DFT results

Within GGA-PBEsol, CsCl-type FeRh is found to have a 300 K current-weighted mean free path of conduction electrons of 67 nm and a conductivity spin polarization (σ$_{maj}$ − σ$_{min}$)/(σ$_{maj}$ + σ$_{min}$) of 93 %.